DFT results

At the DFT-r2SCAN level, triclinic Pd4PtAu5 (P-1) shows a cell volume (Z = 1) of 162.0 Å³ and a volume per atom of 16.20 Å³.
At the DFT-r2SCAN level, rhombohedral TlYS2 (R-3m) shows a unit-cell volume (hexagonal axes, 12 atoms) of 314.6 Å³.
According to r2SCAN+D4, orthorhombic C2N2SeS2 (Pnma) has a volume of the conventional unit cell of 543.2 Å³ and a number of formula units Z of 4.
According to DFT-PBE, rhombohedral MgO2 (R-3m) has a unit cell volume (hexagonal axes, Z = 3) of 93.37 Å³ and a volume per atom of 10.37 Å³.
According to r2SCAN+rVV10, orthorhombic ZrCl4 (P2_12_12) has a volume of the conventional unit cell (Z = 10) of 1341 Å³.
At the DFT-r2SCAN level, monoclinic MnRuSi2 (P2_1) shows a unit cell volume of 101.5 Å³ and a number of formula units Z of 2.
At the BEEF-vdW level, monoclinic PdPtAuCu2 (Cm) shows a cell volume (Z = 2) of 150.9 Å³ and a volume per atom of 15.09 Å³.
At the r2SCAN+rVV10 level, LiRhBi (P4/nmm) shows a cell volume (6 atoms) of 113.2 Å³ and a volume per atom of 18.86 Å³.
At the CHGNet 0.3.0 (machine-learned potential) level, tetragonal KScSn2O6 (P4/mmm) shows a unit cell volume of 132.3 Å³ and a number of atoms in the cell of 10.
According to DFT-r2SCAN, Y2Sc (P-62m) has a unit cell volume (9 atoms) of 276.2 Å³ and a volume per atom of 30.69 Å³.
At the r2SCAN+rVV10 level, orthorhombic RbVN2 (Pbca) shows a unit cell volume (64 atoms) of 1071 Å³ and a volume per atom of 16.73 Å³.
According to OFR2, V5Pd (P4/mmm) has a unit cell volume (Z = 1) of 80.13 Å³ and a volume per atom of 13.35 Å³.
At the DFT-r2SCAN level, rhombohedral Li3Ga2 (R-3m) (remark: doubtful) shows a unit cell volume (hexagonal axes) of 221.8 Å³ and a number of atoms in the cell of 15.
According to DFT-r2SCAN, Dy2B4O9 (P-1) has a unit cell volume of 274.2 Å³, a number of atoms in the cell of 30 and a volume per atom of 9.140 Å³.
According to DFT-r2SCAN, tetragonal Na2Si2O5 (I4/m) has a cell volume V of 997.9 Å³, a number of formula units Z of 8 and a volume per atom of 13.86 Å³.
At the DFT-PBEsol level, zinc-blende SnGe shows a cell volume V (8 atoms) of 228.1 Å³.
At the DFT-HSE06 level, orthorhombic SnO2 (Pnma) shows a cell volume of 139.1 Å³ and a number of formula units Z of 4.
At the DFT-r2SCAN level, tetragonal Ru4AgPt3Al8 (I4/mmm) shows a cell volume (32 atoms) of 440.6 Å³.
According to PET-OMat-S (machine-learned potential), Co3Pd2Ni3 (R3m) has a unit cell volume (hexagonal axes, 24 atoms) of 290.9 Å³ and a volume per atom of 12.12 Å³.
According to MACE-MPA-0 (machine-learned potential), hexagonal BaSrO2 (P-6m2) has a unit cell volume of 78.34 Å³, a number of formula units Z of 1 and a volume per atom of 19.59 Å³.
At the r2SCAN+rVV10 level, tetragonal ScZrBi (I4/mmm) shows a cell volume (Z = 4) of 287.6 Å³.
At the DFT-PBEsol level, triclinic La4Al3GaO12 (P-1) shows a volume of the conventional unit cell of 220.3 Å³ and a number of formula units Z of 1.
At the r2SCAN+rVV10 level, Cu2Ga2TeSe3 (C2) shows a volume of the conventional unit cell of 365.4 Å³ and a number of formula units Z of 2.
At the DFT-r2SCAN level, Sn5TaO8 (P-4b2) shows a unit cell volume of 482.2 Å³ and a number of atoms in the cell of 28.
At the DFT (LDA) level, monoclinic Te (C2/m) (remark: doubtful: it relaxed to a cell whose proportions differ from the given one's by over 8%) shows a unit cell volume of 188.3 Å³ and a number of atoms in the cell of 6.
According to DFT (LDA), monoclinic C3H3BrN2Se3 (P2_1/m) has a cell volume of 380.9 Å³, a number of formula units Z of 2 and a volume per atom of 15.87 Å³.
According to DFT-PBE, hexagonal InGaO3 (P6_3/mmc) has a cell volume V (Z = 2) of 120.1 Å³.
At the SevenNet-0 (machine-learned potential) level, PbSnO3 (Amm2) shows a volume of the unit cell (Z = 2) of 143.4 Å³.
According to DFT-r2SCAN, KLiCe2O5 (I4/mcm) has a volume of the unit cell of 492.5 Å³ and a number of formula units Z of 4.
At the DFT-r2SCAN level, Y3Co2Si7 (Amm2) shows a unit-cell volume (24 atoms) of 397.2 Å³.
At the r2SCANh level, monoclinic HfW2O8 (C2/c) shows a unit cell volume (44 atoms) of 559.7 Å³ and a volume per atom of 12.72 Å³.
At the PET-OMAD-S (machine-learned potential) level, rhombohedral Na2TiWO6 (R3) shows a volume of the unit cell (hexagonal axes) of 337.9 Å³ and a number of atoms in the cell of 30.